crystal, symmetry, case, functional, formation energy with the Fermi level at midgap [eV]
cadmium(II) selenide, P6_3mc, "Br substituting for Se (Br_Se), 2b site at fractional coordinates 1/3, 2/3, 0.44, optimal growth conditions for forming this defect", r²SCAN+rVV10 with HSE06 band edges, -0.23